Computed values

HfO2 (space group Pca21), Ti on Hf's site next to interstitial O by HSE06 (remark: Ti_Hf–O_i(-6) may not be converged) -> transition level above valence band (-4/-6) 5.88 eV, transition level below conduction band (-4/-6) 0.20 eV